Formula, Symmetry, Case, Method, Result
monoclinic LiMgAg3, P21/m, (10-3) surface plane, r²SCAN, vacuum work function 3.93 eV
triclinic Ga2Sc3InN6, P1, -, r²SCAN, harmonic mean of the directional hole effective masses 3.342 m0; mixing energy relative to GaIn2N3 and GaSc2N3 in the Imm2 structure -3.041 meV/atom
monoclinic TlNpBr5, C2/c, -, r2SCAN+rVV10, effective mass of holes in the a direction 2.1 m0; effective mass of holes along c* 3.4 m0; mh* along b 3.7 m0
B2 TiPd, -, at 7.5 GPa, HSE, average DOS within approximately ±0.2 eV of the Fermi level 0.865 states/eV per atom; mean magnitude of the group velocity on the Fermi surface 5.537 10⁵ m/s
C2H3CuN4S, P21/c, "(001) surface, ending in half a plane of N over H", r2SCAN+rVV10, mean in-plane tensile surface stress 0.1 N/m
tetragonal C10H4Cl8N2Zn, P42nm, -, r2SCAN+rVV10, modulus of rigidity (G) 6.4 GPa; E-modulus 16.7 GPa; Poisson coefficient 0.30; theoretical density 2.09 g/cm^3; bulk modulus 12.9 GPa; universal anisotropy index A^U 3.1
triclinic C8H24AsInSi2, P-1, -, r2SCAN+SOC, r2SCAN Eg w/ SOC 4.11 eV
orthorhombic Mg2Cd2ZnSe5, Imm2, -, PET-MAD-S 1.6 (machine-learned potential), "minimum optical phonon frequency ω_min at the Γ point (imaginary modes negative) 38.78 cm^-1; lattice thermal conductivity at room temperature, averaged over x, y and z 6.875 W m⁻¹ K⁻¹; directionally averaged lattice thermal conductivity at room temperature without isotope scattering 7.104 W m⁻¹ K⁻¹"
orthorhombic Sr2ZnRhO5, Cmc21, -, r2SCAN shifted to the HSE06 gap, photon energy at which the direct absorption coefficient reaches 10 μm⁻¹ 1.56 eV; photovoltaic efficiency limit of a 0.5 μm film from direct optical transitions 28.0 %
TiAl7, P2/m, -, HSE, average DOS within approximately ±0.4 eV of the Fermi level 0.375 states/eV per atom
tetragonal LaPdAgSn2, I-4m2, -, r²SCAN, ΔEf -0.64 eV atom⁻¹
Hf2TiN3, Immm, -, r²SCAN, electric field gradient Vzz at Hf -1.73 ×10²¹ V/m²; ηQ(Hf) 0.08; magnitude of the Hf quadrupole coupling constant 141 MHz; highest ν_NQR(Hf) 30.3 MHz; electric field gradient Vzz at Ti -1.28 ×10²¹ V/m²; ηQ(Ti) 0.05